CuTi₂Te₄ in Fd3̄m, #227 | r²SCAN+rVV10 | slope of ln(magnetic moment) vs. ln(volume) 1.72 | hydrostatic bulk modulus 65.4 GPa
MnPdPt₂ in P4/mmm, #123 | r²SCAN | slope of ln(magnetic moment) vs. ln(volume) 0.53 | hydrostatic bulk modulus 201 GPa
Sc₃InGa₂ in P4/mmm, #123 | r²SCAN | slope of ln(magnetic moment) vs. ln(volume) 0.65 | hydrostatic bulk modulus 78.5 GPa
VMnB₃ in Cmcm, #63 | r²SCAN | slope of ln(magnetic moment) vs. ln(volume) 1.95 | hydrostatic bulk modulus 261 GPa